Calculated properties

According to hybrid DFT (HSE06), BaVO3 (space group Pm-3m) has a calculated band gap Eg of 0.0 eV.
According to DFT (r2SCAN), Y6Pd2LiZn3 (space group I4mm) (on the lattice of Y6Pd2LiAg3) has an average nearest-neighbor distance of 3.051 Å and an average distance from the Zn site to the atoms in its nearest-neighbour shell of 3.280 Å.